DFT results

MACE-MPA-0 (machine-learned potential) predicts that Ag₂Cr₂SnS₆ (C2/c, no. 15) has a cell volume V (44 atoms) of 994.9 Å³.